C5H5BrClN [Pca2_1, #29]; r²SCAN+rVV10; E_f: -0.1 eV/atom